Calculated properties

## NpBa2CsI8 (space group P2/m)
r2SCAN+U results
unit cell volume (12 atoms): 651.6 Å³

## MnAgCuSiS4 (space group I-4)
SevenNet-0 (machine-learned potential) results
conventional cell volume: 320.3 Å³
number of atoms in the cell: 16
volume per atom: 20.02 Å³

## Sn2F3Br (space group Cmcm)
DFT (r2SCAN) results
unit cell volume (Z = 4): 518.2 Å³

## NbTl2FrS4 (space group I-42m)
r2SCAN+rVV10 results
cell volume V: 501.6 Å³
number of atoms in the cell: 16